an independent-particle absorption spectrum (r2SCAN+rVV10, shifted to HSE06's gap) run on lead(II) titanate in R3m, gap: HSE06, wavelength: 589, thickness: 500 finished: Abbe number = 18.8